Computed values

a SrF2(110) (Fm-3m)/BeTe(110) (F-43m) stack was studied in r²SCAN+rVV10 with HSE06 band edges, where its barrier height for holes going from SrF2 to BeTe equals -6.65 eV and its barrier height for electrons going from BeTe to SrF2 equals 0.0365 eV.

Within r²SCAN+rVV10 with HSE06 band edges, F-43m LiAlSi(100) on I4/mmm Ca4P2O(101) is found to have a barrier height for holes going from LiAlSi to Ca4P2O of 1.06 eV and a barrier height for electrons going from Ca4P2O to LiAlSi of -0.510 eV.

Within r²SCAN+rVV10 with HSE06 band edges, a CuBSe2(101) (I-42d)/GeSe(100) (Pnma) stack is found to have a barrier height for holes going from CuBSe2 to GeSe of 0.16 eV and a barrier height for electrons going from GeSe to CuBSe2 of 1.17 eV.

Within r²SCAN+rVV10 with HSE06 band edges, a NaYS2(10-14) (R-3m)/BaS(100) (Fm-3m) stack is found to have a barrier height for holes going from NaYS2 to BaS of -0.0115 eV and a barrier height for electrons going from BaS to NaYS2 of 0.105 eV.

P42/mnm MgF2(100) on P3221 SiO2(10-11), fit 3 was studied in r²SCAN+rVV10 with HSE06 band edges, where its barrier height for holes going from MgF2 to SiO2 equals -1.29 eV and its barrier height for electrons going from SiO2 to MgF2 equals 0.477 eV.

a CuCrO2(11-20) (R-3m)/MoSe2(0001) (P63/mmc) stack was studied in r²SCAN+rVV10 with HSE06 band edges, where its barrier height for holes going from CuCrO2 to MoSe2 equals -0.101 eV and its barrier height for electrons going from MoSe2 to CuCrO2 equals 1.76 eV.

a MnF2(100) (P42/mnm)/BN(0001) (P63/mmc) stack was studied in r²SCAN+rVV10 with HSE06 band edges, where its barrier height for holes going from MnF2 to BN equals -0.87 eV and its barrier height for electrons going from BN to MnF2 equals -1.56 eV.

F-43m AlSb(110) on Fm-3m LiBr(110), fit 2 was studied in r²SCAN+rVV10 with HSE06 band edges, where its barrier height for holes going from AlSb to LiBr equals 3.23 eV and its barrier height for electrons going from LiBr to AlSb equals -1.35 eV.

a SrO(100) (Fm-3m)/GdNbO4(110) (C2/c) stack was studied in r²SCAN+rVV10 with HSE06 band edges (remark: 4f levels left out), where its barrier height for holes going from SrO to GdNbO4 equals 0.763 eV and its barrier height for electrons going from GdNbO4 to SrO equals 0.351 eV.

Within HSE06, a ZnGeAs2(100) (I-42d)/AlP(100) (F-43m) stack, coincidence cell 2 (remark: not checked against measurements) is found to have a barrier height for holes going from ZnGeAs2 to AlP of 1.10 eV and a barrier height for electrons going from AlP to ZnGeAs2 of -0.11 eV.

an InGaAs2(100) (P-4m2) [zincblende (110)]/LaCuOSe(102) (P4/nmm) stack was studied in r²SCAN+rVV10 with HSE06 band edges, where its barrier height for holes going from InGaAs2 to LaCuOSe equals 0.494 eV and its barrier height for electrons going from LaCuOSe to InGaAs2 equals -1.57 eV.